Calculated properties

Crystal & Space group & System & Theory & Median free path (heat carriers) [nm] & Median speed (heat carriers) [km/s] & Median lifetime (heat carriers) [ps] \\
\hline
InIr2Ta2Sb & I-42d, No. 122 & T/K = 300 & r2SCAN meta-GGA & 72 & 2.3 & 24 \\
ordered W0.75Mo0.25Se2 & P-6m2, No. 187 & T/K = 300 & r²SCAN+rVV10 & 140 & 2.6 & 48 \\
pyrite-type iron diselenide & - & T/K = 600 & r2SCAN meta-GGA & 16 & 3.0 & 5.9 \\
LaSrAsSe & R3m, No. 160 & T/K = 600 & r²SCAN+rVV10 & 20 & 1.9 & 9.4 \\
Y3SbO7 & P-1 & at 300 K & r2SCAN meta-GGA & 59 & 3.7 & 14 \\
GeP2S6 & R3 & at 600 K & r²SCAN+rVV10 & 37 & 3.3 & 9.8 \\
Sm4Si2O7S3 & I41/amd & at 300 K & r2SCAN meta-GGA & 7.2 & 2.5 & 3.3 \\
Sr2Cu(PO4)2 & C2/m & at 600 K & r2SCAN meta-GGA & 5.7 & 2.8 & 1.9 \\
calcium oxide & P63/mmc, No. 194 & T/K = 600 & r2SCAN meta-GGA & 31 & 4.3 & 6.7 \\
Zr3O3N2 & Cm, No. 8 & T/K = 600 & r2SCAN meta-GGA & 33 & 3.5 & 7.9 \\
zinc tin arsenide & P-4m2, No. 115 & T/K = 300 & r²SCAN+rVV10 & 230 & 2.4 & 93 \\
La2SiO5 & C2/c & at 600 K & r2SCAN meta-GGA & 7.8 & 2.3 & 3.0 \\
Sr3P3N7 & P2/c, No. 13 & T/K = 600 & r2SCAN meta-GGA & 16 & 3.2 & 4.9 \\
PtCeBa2O6 & Fm-3m, No. 225 & T/K = 300 & r2SCAN meta-GGA & 9.2 & 2.7 & 5.2 \\
AgCd2GaO4 & I-42m & at 300 K & r2SCAN meta-GGA & 3.0 & 1.5 & 2.0 \\
CuPt-ordered InAs0.5P0.5 & R3m, No. 160 & T/K = 600 & r²SCAN+rVV10 & 250 & 2.3 & 110 \\
SrAl2P2 & P63/mmc & at 600 K & r2SCAN meta-GGA & 25 & 3.2 & 7.7 \\
SrAl2P4O14 & P-1, No. 2 & T/K = 300 & r2SCAN meta-GGA & 7.0 & 2.8 & 2.8 \\
strontium tellurite & P21/c, No. 14 & T/K = 600 & r2SCAN meta-GGA & 8.3 & 2.2 & 3.5 \\
In2Ir4EuGe4 & I-42m, No. 121 & T/K = 300 & r2SCAN meta-GGA & 57 & 2.4 & 20 \\
CoZn2O4 & P4122, No. 91 & T/K = 300 & r²SCAN+U & 180 & 3.5 & 37 \\